When monoclinic Y4SiAsTe2 (P2/m) is calculated with r²SCAN+rVV10, the CIE L* is 65, the redness (a*) is 1, the color parameter b* is 1 and the CIELAB chroma C* is 2.
When a neutral Yb vacancy in Yb2O2S (P-3m1) (30-atom cell) is calculated with GAM, the density of electronic states g(E) within roughly 0.4 eV on either side of the Fermi level is 0.577 states/eV per atom.
We ran r²SCAN on tetragonal Ti2Ni9Cu (P4/mmm) and found that its ε2^inter(0.5 eV) is 47, its ε2^inter(0.75 eV) is 35, its ε2^inter(1 eV) is 40, its ε2^inter(1.25 eV) is 58, its ε2^inter(1.5 eV) is 61 and its ε2^inter(2 eV) is 32.
We ran r²SCAN on tetragonal Ba2CuO2F2 (I4/mmm) and found that its Pugh's ratio B/G is 2.22, its speed of sound (longitudinal) is 4.83 km s⁻¹, its transverse speed of sound is 2.56 km s⁻¹, its average speed of sound is 2.86 km s⁻¹, its T_Debye is 338 K and its minimum lattice thermal conductivity κ_min is 0.87 W/m-K.
When In5NAs2Sb2 (Cm) is calculated with GGA-PBEsol, the computed Eg is 0.00 eV.
We ran phonons at Γ and the response to a field (r²SCAN) on MgZnS2 (Pna21) (temperature: 900, bands: hse06, carriers: electrons, doping: 19) and found that its εs (AMSET input) is 7.4 and its effective polar-optical-phonon (POP) energy is 47 meV.
We ran r²SCAN on cubic Gd3In (Pm-3m) and found that its ε2^inter(3 eV) is 8.6 and its ε2^inter(5 eV) is 7.0.
We ran r²SCAN on tetragonal Ag4ZrS4 (I-42m) (remark: has imaginary modes) and found that its most negative phonon frequency is -17 cm^-1, its phonon cutoff frequency is 394 cm^-1 and its highest Γ-point LO phonon wavenumber is 394 cm^-1.